Simulation summary

Formula	Symmetry	Theory	Remark	Result
Zn3La	#59	HSE12s	-	near-Fermi-level density of states (DOS, window half-width ≈ 0.2 eV) 0.622 states/eV per atom
RuScCa2O6	#225	PBEsol	not the ground state	near-Fermi-level density of states (DOS, window half-width ≈ 0.2 eV) 0.349 states/eV per atom; spin polarization near the Fermi level 18.85 %; highest spin magnetic moment among all atomic sites 1.178 μB
AlCdCuO3	#8	optB88-vdW	-	near-Fermi-level density of states (DOS, window half-width ≈ 0.2 eV) 0.269 states/eV per atom
Au3AgNi2Cr2	#69	rVV10	-	near-Fermi-level density of states (DOS, window half-width ≈ 0.2 eV) 0.731 states/eV per atom; spin polarization near the Fermi level 74.08 %; highest spin magnetic moment among all atomic sites 3.453 μB